First-principles data

Crystal  Space group  Functional  Result
LaNiPtSb2  P4/nmm  r²SCAN  nearest-neighbour bond length d(Ni–Sb) 2.49 Å; nearest-neighbour bond length d(Pt–Sb) 2.70 Å; nearest-neighbour bond length d(La–Pt) 3.38 Å
Sc4Cu2Ga5  P2/m  r²SCAN  principal EFG component Vzz at the Cu site 5.38 ×10²¹ V/m²; copper electric field gradient (EFG) asymmetry parameter 0.63; magnitude of e²qQ/h at the Cu site 28.6 MHz; highest-frequency Cu NQR line 15.2 MHz
LiFeO2  Fdd2  HSE  net magnetization 0.00 Bohr magnetons per atom
Sc6BiSb3As2  C2/m  r²SCAN  unscreened free-carrier plasma energy ħω_p 2.56 eV; lowest bare plasma energy over all polarisations 2.50 eV; lowest plasmon energy 16.07 eV; absorptance averaged over the solar spectrum in the opaque limit 56 %; daylight transmission at 10 nm thickness 31 %; hyperbolic bandwidth 0.00 eV